| Formula | Space group | System | lab value | Method | Result |
|---|---|---|---|---|---|
| Ni2ZnAl | P4/mmm, no. 123 | - | - | r²SCAN | maximum phonon energy 48 meV |
| Co2NiRh | Pmma | - | - | r²SCAN | ε″ (interband, 0.5 eV) 88; ε″ (interband, 0.75 eV) 58; ε″ (interband, 1 eV) 47; ε″ (interband, 1.25 eV) 39; ε″ (interband, 1.5 eV) 33; ε″ (interband, 2 eV) 25 |
| Eu5Cd2Sb5F | Cmcm, no. 63 | - | - | r2SCAN+rVV10 | bare plasma frequency ω_pl 1.46 eV; square root of the mean-square Fermi velocity 2.66 ×10⁵ m/s; ρ·λ 82.3 ×10⁻¹⁶ Ω m²; lowest free-carrier plasma energy 0.59 eV; largest principal plasma frequency 2.08 eV; ρλ product along the best axis 60.5 ×10⁻¹⁶ Ω m² |
| KGdSiS4 | P21, no. 4 | - | - | r2SCAN+rVV10 | Néel transition temperature 0.12 K; molecular-field ordering temperature 1.3 K; asymptotic Curie temperature -0.84 K |
| SiAs4Se8 | F-43m, no. 216 | point defect V_Si, in the growth regime where the defect forms most readily | - | r2SCAN+rVV10 with HSE06 band edges | formation energy at the VBM for charge state +2 0.56 eV; formation energy at the VBM for charge state +1 0.55 eV; formation energy at the VBM for charge state 0 0.51 eV; formation energy at the VBM for charge state -2 1.43 eV; formation energy at the VBM for charge state -3 1.85 eV; formation energy at the VBM for charge state -4 2.12 eV |
| Ti4CoC2 | Cmcm, no. 63 | - | - | r²SCAN | NN Ti–C separation 2.12 Å; NN Ti–Co separation 2.37 Å |
| ZnIn2Se3S | P1, no. 1 | - | - | r2SCAN+rVV10 | VB1–VB2 splitting 0.01 eV |
| ZnBeSe2 | Pna21 | at 600 K | - | r²SCAN | grain-interior phonon thermal conductivity parallel to a at 100 nm grain size 3.6 W/(m·K); lattice thermal conductivity κ_L of an individual 100 nm crystallite along the b axis 3.7 W/(m·K); c-axis lattice thermal conductivity of a single 100 nm grain 4.0 W/(m·K) |
| ZrTa3N6 | P21/m | - | - | r²SCAN | bare plasma frequency ω_pl 1.88 eV; square root of the mean-square Fermi velocity 2.98 ×10⁵ m/s; ρ·λ 48.9 ×10⁻¹⁶ Ω m²; lowest free-carrier plasma energy 1.28 eV; largest principal plasma frequency 2.61 eV; ρλ product along the best axis 25.4 ×10⁻¹⁶ Ω m² |
| Rb2MoO3(SeO3) | Pnma, no. 62 | - | - | r²SCAN | root-mean-square displacement of selenium atoms along a at 298 K 0.115 Å; √⟨u_b²⟩ of Se at 298 K 0.161 Å; rms displacement of Se along c at 298 K 0.109 Å; root-mean-square displacement of oxygen atoms along a at 298 K 0.131 Å; √⟨u_b²⟩ of O at 298 K 0.151 Å; rms displacement of O along c at 298 K 0.140 Å |
| MgCu2-type ZrZn2 | - | - | formation enthalpy = -148 kJ/mol (298 K) | r2SCAN+rVV10 | formation energy per atom -0.38 eV atom⁻¹ |
| Mg15In | P-6m2 | - | - | r²SCAN | average volume per atom 22.5 Å3/atom |
| Na2CaPuCl8 | P2/m, no. 10 | - | - | r2SCAN+U | magnitude of C_Q(Ca) 4.51 MHz; highest Ca NQR frequency 0.950 MHz |
| Zr4In | Imma, no. 74 | - | - | r²SCAN | reflectance at a wavelength of 450 nm 53 %; reflectance at a wavelength of 550 nm 54 %; reflectance at a wavelength of 633 nm 58 %; reflectance at a wavelength of 650 nm 57 % |
| C10H10BiN11 | Cmc21, no. 36 | - | - | r2SCAN+rVV10 | n(N 2p) per atom summed over filled states 3.3; centroid of the occupied N 2p PDOS (E_VBM = 0) -4.39 eV; n(H 1s) per atom summed over filled states 0.7; centroid of the occupied H 1s PDOS (E_VBM = 0) -6.24 eV |
| Rb2CdSnBr6 | R-3 | - | - | r2SCAN+rVV10 | electron effective mass in the ab plane 0.33 m0; electron effective mass along the c axis 0.37 m0 |